crystal & space group & system & functional & remark & elastic strain energy [meV per atom] & average of the two in-plane principal stresses (tension taken as positive) [GPa] \\
\hline
silicon carbide & P-6m2, hexagonal & -1% equibiaxial strain in (0001) & GFN1-xTB (tight binding) & doubtful: it relaxed to a cell whose proportions differ from the given one's by over 8% & 6.409 & -6.579 \\
KO3Br & R3m, rhombohedral & +1.2% equibiaxial strain in (0001) & r2SCAN & - & 0.627 & 0.559 \\